Simulation summary

compound; symmetry; method; remark; result
Tb2Pd2In; P4/mbm; r2SCAN; -; "unit cell volume 219.7 Å³; number of formula units Z 2"
F4K2Ni; I4/mmm, no. 139; PBEsol; not the ground state; "unit cell volume 207.8 Å³; number of atoms in the cell 14; volume per atom 14.85 Å³"
Al8Fe4Zr; I4/mmm, no. 139; r2SCAN; -; unit cell volume (26 atoms) 366.6 Å³
Hf5Zn; P4/mmm, no. 123; vdW-DF3-opt1; -; unit cell volume (Z = 1) 120.9 Å³
AsGa2InN2; Imm2, no. 44; BEEF-vdW; -; unit cell volume (12 atoms) 202.1 Å³
CaH3Li; Pm-3m, no. 221; LDA; -; "unit cell volume (5 atoms) 43.86 Å³; volume per atom 8.773 Å³"
Cd2LiP2; I4/mmm, no. 139; PBEsol; -; unit cell volume (10 atoms) 203.5 Å³
kyanite (Al2SiO5); P-1; r2SCAN; -; unit cell volume (Z = 4) 293.4 Å³
Be3N4W; Pmn21, no. 31; r2SCAN; -; "unit cell volume 142.4 Å³; number of formula units Z 2"
YZr5P6; C2/m; r2SCAN; -; "unit cell volume 458.6 Å³; number of atoms in the cell 24; volume per atom 19.11 Å³"
AsFSr2; R-3m, no. 166; r2SCAN; -; unit cell volume (hexagonal axes, 12 atoms) 309.5 Å³
CsAlC2S6; R-3; r2SCAN; -; "unit cell volume (hexagonal axes) 735.7 Å³; number of atoms in the cell 30"